First-principles data

When RbSnP (P3m1) is calculated with DFT (PBEsol), the unit cell volume (Z = 1) is 92.01 Å³. When HfNbCN (R3m) is calculated with PET-MAD-S 1.6 (machine-learned potential), the cell volume (hexagonal axes, Z = 3) is 138.7 Å³. We ran DFT (PBEsol) on Rb2CsTeH (P4/mmm) and found that its volume of the conventional unit cell (5 atoms) is 178.6 Å³. We ran DFT (r2SCAN) on Ca3AuIn2 (P4/mmm) and found that its unit cell volume is 159.5 Å³ and its number of atoms in the cell is 6. When Zn2ZrTi3O10 (Pbcm) is calculated with DFT (r2SCAN), the unit cell volume is 765.4 Å³ and the number of atoms in the cell is 64. We ran DFT (r2SCAN) on Hg2Zn2S3Te (P3m1) and found that its cell volume V is 197.9 Å³, its number of formula units Z is 1 and its volume per atom is 24.74 Å³. When K2Mn(SO4)2·2H2O (P-1) is calculated with RPBE (remark: it relaxed far from the starting structure), the unit cell volume (38 atoms) is 550.2 Å³ and the volume per atom is 14.48 Å³. When Ga6P3AsSb2 (P3m1) is calculated with GAM, the unit cell volume (12 atoms) is 298.4 Å³. When PbCdSSe (P3m1) is calculated with PET-MAD-S 1.6 (machine-learned potential), the unit cell volume is 99.71 Å³ and the number of formula units Z is 1. We ran PBE+D3(BJ) on InGaSe2 (P63mc) and found that its cell volume is 215.3 Å³ and its number of atoms in the cell is 8. We ran PET-MAD-S 1.6 (machine-learned potential) on AuHf (P4/nmm) and found that its cell volume V is 77.04 Å³ and its number of formula units Z is 2. When Ti53GaC27N27 (P1) is calculated with DFT (r2SCAN), the unit cell volume is 1058 Å³, the number of formula units Z is 1 and the volume per atom is 9.800 Å³.